Within r²SCAN, Sc4GeO8 in C2/m is found to have an average electron effective mass of 0.95 m_e.